DFT results

α-MnMoO4-type CrVO4 in C2/m by r2SCAN+U → electron mass (at 12° from [10−1]) 5.4 m_e, electron mass (at 9° from [101]) 11 m_e, electron mass (along b) 13 m_e
F6FrW in C2/c by r2SCAN+U → distance to the next valence band of its spin 0.00 eV
Cs5CI4 in P-1 by r²SCAN → energy above competing phases 61 meV/atom
P2Sc6Se3Te in C2/m by r²SCAN → nearest neighbours (Sc–P) 2.57 Å, nearest neighbours (Sc–Se) 2.64 Å, nearest neighbours (Sc–Te) 2.88 Å
NZn3Zr3 in Fd-3m, (111) slab, terminated by 3 Zn, with 3 Zr beneath by r²SCAN → work function 4.0 eV
Ti6Ga2O in P-3m1 by r²SCAN → formation energy -1.0 eV per atom
Li3NaO2 in Pn-3m by GGA-PBEsol (remark: doubtful: the cell and its end members may not have kept one structure) → energy of mixing from Li2O and Na2O in the Fm-3m structure 138.9 meV/atom
Na2RhH2F8 in C2/m by r²SCAN → Curie Weiss temperature 0.24 K
Al4CeIrSi2 in P4/mmm, (102) slab by r²SCAN → work function 4.2 eV
LaSnZr in I4/mmm by r²SCAN → magnetisation 0.24 T, spin polarisation at Fermi level 23 %
CrGeTe4 in Imma by r2SCAN+rVV10 → plasma frequency 2.73 eV, rms Fermi velocity 3.79 ×10⁵ m/s, resistivity times mean free path 27.9 ×10⁻¹⁶ Ω m², lowest plasma frequency 2.43 eV, highest plasma frequency 3.23 eV, resistivity times mean free path along best axis 21.3 ×10⁻¹⁶ Ω m²
CoCuLa2O6 in R-3 by r2SCAN+U → nearest neighbours (Co–O) 1.96 Å, nearest neighbours (Cu–O) 1.97 Å, nearest neighbours (La–O) 2.44 Å
CdTeSe2 in C2/m by SevenNet-0 (machine-learned potential) → volume 28 Å³ per atom
L12 NbZn3 by r²SCAN → bulk modulus 137 GPa
cubic AlO3Pr by r²SCAN → distance to the next valence band 0.00 eV
InN2SiTi4 in P-6m2 by GGA-PBEsol → density of states within about 0.2 eV of the Fermi level 0.517 states/eV per atom
GaAlO3 in Pna21, holes by HSE06 with spin–orbit coupling (remark: The holes are so heavy that they may hop rather than move in bands, which the calculation assumes) → Seebeck coefficient at 300 K (doping 1e+18 per cm³) 776 μV/K, Seebeck coefficient at 300 K (doping 1e+19 per cm³) 578 μV/K, Seebeck coefficient at 300 K (doping 1e+20 per cm³) 379 μV/K, Seebeck coefficient at 300 K (doping 1e+21 per cm³) 180 μV/K
B2O4Sr in Pbcn, (001) slab by r²SCAN → surface energy 0.4 J/m²
Cs2Al2BiAsH2 in P3m1, 2 + 2 superlattice by GGA-PBEsol → volume 27 Å³ per atom
Ta2Si in I4/mcm, Ta 4f7/2 core level by HSE06 → binding energy from the Fermi level 22.35 eV
RuNF2 in P21/c by r2SCAN+rVV10 → density 5.68 g/cm³, energy above competing phases -47 meV/atom, cohesive energy 4.62 eV/atom
TaRhGe in F-43m by r²SCAN → bulk over shear modulus 2.54, longitudinal sound speed 5.19 km/s, transverse sound speed 2.64 km/s, mean sound speed 2.96 km/s, Debye temperature 340 K, minimum lattice thermal conductivity 0.87 W/(m K)
Cd2CuO8P2 in P-1, at 600 K by r²SCAN → median free path (heat carriers) 13 nm, median speed (heat carriers) 2.4 km/s, median lifetime (heat carriers) 4.4 ps
Sn(100) on ZrSi(210) (FeB structure) by r2SCAN+rVV10 → work of separation 1.61 J/m², work of adhesion (at most twice the metal's surface energy) 1.19 J/m², contact angle 0 degrees, spacing 2.33 Å